DFT results

Calculations on ordered NaMg₀.₅Cd₀.₅F₃ [P2₁/c] with DFT (r2SCAN) yield a magnitude of e²qQ/h at the Mg site of 1.52 MHz, a highest-frequency Mg NQR line of 0.412 MHz, an EFG Vzz (Cd) of 2.69 ×10²¹ V/m² and an asymmetry parameter of the electric field gradient at Cd of 0.66.
Calculations on Sr₂NpHfS₆ [P2₁/c] with DFT (r2SCAN) yield a magnitude of e²qQ/h at the Hf site of 379 MHz and a highest-frequency Hf NQR line of 79.3 MHz.
With DFT (r2SCAN), we obtain for Sc2MgAg [P4/mmm] a magnitude of e²qQ/h at the Mg site of 3.19 MHz, a highest-frequency Mg NQR line of 0.958 MHz, an EFG Vzz (Ag) of -3.40 ×10²¹ V/m² and an asymmetry parameter of the electric field gradient at Ag of 0.00.
With DFT (r2SCAN), we obtain for BiRuS [P21/c] a magnitude of e²qQ/h at the Ru site of 67.2 MHz, a highest-frequency Ru NQR line of 20.0 MHz, an EFG Vzz (S) of -2.51 ×10²¹ V/m², an asymmetry parameter of the electric field gradient at S of 0.98, a magnitude of e²qQ/h at the S site of 4.20 MHz and a highest-frequency S NQR line of 2.42 MHz.
Calculations on TiCrGaC [P3̄m1] with DFT (r2SCAN) yield a magnitude of e²qQ/h at the Cr site of 4.72 MHz, a highest-frequency Cr NQR line of 2.36 MHz, an EFG Vzz (Ga) of -15.0 ×10²¹ V/m², an asymmetry parameter of the electric field gradient at Ga of 0.00, a magnitude of e²qQ/h at the Ga site of 62.1 MHz and a highest-frequency Ga NQR line of 31.0 MHz.
With DFT (r2SCAN), we obtain for UNiGe [Pnma] a magnitude of e²qQ/h at the Ge site of 14.0 MHz and a highest-frequency Ge NQR line of 2.29 MHz.
Calculations on Tl₂AgBiCl₆ [P2₁/c] with r2SCAN+rVV10 yield a magnitude of e²qQ/h at the Bi site of 11.4 MHz and a highest-frequency Bi NQR line of 1.78 MHz.
With DFT (r2SCAN), we obtain for K₂GeSi₃O₉ [P6₃/m] a magnitude of e²qQ/h at the Ge site of 6.11 MHz, a highest-frequency Ge NQR line of 1.02 MHz, an EFG Vzz (Si) of 3.48 ×10²¹ V/m² and an asymmetry parameter of the electric field gradient at Si of 0.81.
With DFT (r2SCAN), we obtain for ScTiPd₄Al₂ [P4/mmm] a magnitude of e²qQ/h at the Ti site of 2.51 MHz, a highest-frequency Ti NQR line of 0.538 MHz, an EFG Vzz (Pd) of 1.45 ×10²¹ V/m², an asymmetry parameter of the electric field gradient at Pd of 0.06, a magnitude of e²qQ/h at the Pd site of 23.1 MHz and a highest-frequency Pd NQR line of 6.91 MHz.
With DFT (r2SCAN), we obtain for LaAlSn [P6̄m2] a magnitude of e²qQ/h at the Al site of 2.60 MHz, a highest-frequency Al NQR line of 0.779 MHz, an EFG Vzz (Sn) of -6.14 ×10²¹ V/m² and an asymmetry parameter of the electric field gradient at Sn of 0.00.
Calculations on K₃BiPu₃Se₈ [R3̄m] with r2SCAN+rVV10 yield a magnitude of e²qQ/h at the Bi site of 114 MHz and a highest-frequency Bi NQR line of 19.1 MHz.
Calculations on Y₈Ni₂Ru [C2/m] with DFT (r2SCAN) yield a magnitude of e²qQ/h at the Ru site of 33.8 MHz and a highest-frequency Ru NQR line of 9.15 MHz.